DFT results

We ran r2SCAN on Ag2TiTeO6 in R3, No. 146 (at a temperature of 300 K) and found that its lattice thermal conductivity is 1.5 W/(m K), its isotopically pure lattice thermal conductivity is 1.5 W/(m K), its lattice thermal conductivity in 100 nm grains is 1.4 W/(m K), its lattice thermal diffusivity is 0.62 mm²/s, its isochoric heat capacity is 2.46 MJ/(m³ K) and its heat capacity weighted anharmonic linewidth percent of frequency is 4.0. When BaPr2CuO5 in P4/mbm (at 300 K) is calculated with r2SCAN, the lattice thermal conductivity (a) is 3.5 W/(m K), the lattice thermal conductivity (b) is 3.5 W/(m K) and the lattice thermal conductivity (c) is 3.6 W/(m K).